{"compound": "CaCu2Pt3", "space_group": "Cmmm", "method": "GGA-PBEsol", "conventional cell volume (12 atoms) [Å³]": 196.7}
{"compound": "YCuPb5", "space_group": "#123", "method": "r²SCAN", "cell volume (Z = 1) [Å³]": 192.2}
{"compound": "Ag3Al5", "space_group": "Cmm2", "method": "EAM (force field)", "volume of the unit cell (16 atoms) [Å³]": 266.9}
{"compound": "LaCo2Al", "space_group": "#166", "method": "GGA-PBEsol", "remark": "doubtful: it relaxed to a cell whose proportions differ from the given one's by over 8%", "volume of the unit cell (hexagonal axes) [Å³]": 216.9, "number of formula units Z": 3}
{"compound": "RbTlO", "space_group": "#12", "method": "r²SCAN+rVV10", "volume of the unit cell (12 atoms) [Å³]": 297.6, "volume per atom [Å³]": 24.80}
{"compound": "zirconium molybdate", "space_group": "#164", "method": "HSE06+D3(BJ)", "conventional cell volume [Å³]": 169.7, "number of formula units Z": 1}
{"compound": "BeInAlSe4", "space_group": "#82", "method": "GGA-PBEsol", "conventional cell volume (Z = 2) [Å³]": 326.9}
{"compound": "Ag3MnI2F6", "space_group": "C2/m", "method": "r²SCAN+U", "cell volume (24 atoms) [Å³]": 449.3}
{"compound": "Na4TiCrO6", "space_group": "#15", "method": "PBE+U", "unit-cell volume [Å³]": 538.6, "number of atoms in the cell": 48}
{"compound": "ordered Sr1.5Ca0.5Cd2P3", "space_group": "#8", "method": "PET-OMAD-S (machine-learned potential)", "unit cell volume [Å³]": 646.8, "number of atoms in the cell": 28, "volume per atom [Å³]": 23.10}
{"compound": "Sr2CaRuSe6", "space_group": "I4/m", "method": "rev-vdW-DF2", "unit cell volume (20 atoms) [Å³]": 516.5}
{"compound": "CaAsH", "space_group": "#160", "method": "HSE", "cell volume V (hexagonal axes, 9 atoms) [Å³]": 172.7, "volume per atom [Å³]": 19.19}
{"compound": "TiNb15", "space_group": "#221", "method": "PET-OMat-S (machine-learned potential)", "cell volume V [Å³]": 291.6, "number of formula units Z": 1}
{"compound": "WMo2", "space_group": "P-3m1", "method": "EAM (force field)", "conventional cell volume [Å³]": 47.40, "number of formula units Z": 1}
{"compound": "zabuyelite (Li2CO3)", "space_group": "C2/c", "method": "r²SCAN+rVV10", "volume of the unit cell [Å³]": 227.8, "number of atoms in the cell": 24, "volume per atom [Å³]": 9.490}
{"compound": "K8As2Te", "space_group": "#166", "method": "r²SCAN+rVV10", "unit-cell volume (hexagonal axes, Z = 3) [Å³]": 1277}